Simulation summary

According to r2SCAN+rVV10, P63/mmc Be(0001) on P42/mnm SnO2(100) has a shortest distance across of 1.52 Å and an interface dipole of -0.435 eV.
At the r2SCAN+rVV10 level, GeS (100) covered by CrB (010) shows a shortest distance across of 2.10 Å and an interface dipole of 0.746 eV.
At the r2SCAN+rVV10 level, Fm-3m VN(100) on F-43m BN(100) shows a shortest distance across of 1.51 Å and an interface dipole of -0.94 eV.
At the r2SCAN+rVV10 level, Ia-3d Y3Al5O12(110) on F-43m InAs(110) shows a shortest distance across of 2.13 Å.